compound; symmetry; method; remark; result
FeIn2S4; I-42m; DFT-HSE06; other calculations of this phase find no net moment; net moment per formula unit 4.00 μB
potassium hexafluororhenate(IV); No. 164; r²SCAN+rVV10; -; net magnetic moment 0.00 μB per formula unit
HfIrO8V2; No. 12; TPSS; another spin order may be lower; magnetic moment per formula unit 0.98 μB
Au3Ba3Pd2; No. 189; DFT-r2SCAN; -; net magnetic moment 0.00 μB per formula unit
As2FeMg2O8; No. 14; PBE+U; another spin order may be lower; magnetic moment 4.00 μB/formula unit
Pt3V2; No. 139; r²SCAN+D4; -; total magnetic moment 0.00 μB per formula unit
Ba2Pt3; No. 166; DFT-r2SCAN; -; magnetic moment per formula unit 0.00 μB
AgCuS3; No. 15; DFT-r2SCAN; -; net magnetic moment 0.00 μB per formula unit
Co2FeNi; No. 123; r²SCAN-L; -; total spin moment per formula unit 6.54 μB
K2MgSnTe4; No. 121; r²SCAN+rVV10; -; total magnetic moment per formula unit 0.00 Bohr magnetons
IPt2Sb2Sr3; No. 166; r²SCAN+rVV10; -; total spin moment 0.00 μB/formula unit
O4TaTi; No. 14; r²SCAN+U; the magnetic order is undecided; magnetic moment per formula unit 1.00 μB